DFT results

DFT (r2SCAN) predicts that Rb2Mo7O22 [P1] has a M_tot of 0.00 μB per formula unit.
DFT (r2SCAN) gives CoSb2-type RhP2 a net magnetic moment of 0.00 μB/formula unit.
hybrid DFT (HSE06) gives BaMg2ZnGa2Ge2O10F2 [C2] a total spin moment of 0.00 μB/formula unit.
DFT (r2SCAN) gives Sc4Mg3Cu [P4/mmm] a net moment of 0.00 μB/formula unit.
DFT (LDA) predicts that VNi8 [I4/mmm] has a total magnetic moment per formula unit of 0.97 μB.
DFT (r2SCAN) gives Sr3Mn2MoO9 [P6_3/mmc] (remark: another spin order may be lower) a magnetic moment of 7.97 μB/formula unit.
DFT (r2SCAN) predicts that Sr24Nb15SbO64 [R3m] has a magnetic moment of 0.00 μB per formula unit.
DFT (r2SCAN) gives Cs4AgBiTe [R3m] a magnetic moment per formula unit of 0.00 μB.
r2SCAN+rVV10 gives KLiIrCl6 [P-31c] a total magnetic moment of 1.00 μB/formula unit.
DFT-PBE gives BaNi3Tl6 [Cmcm] a magnetic moment of 0.00 μB per formula unit.
DFT (r2SCAN) predicts that Tl3VO4 [Imm2] has a magnetic moment of 0.00 μB/formula unit.
r2SCAN+rVV10 predicts that SnGe8 [P-3] has a total spin moment per formula unit of 0.00 μB.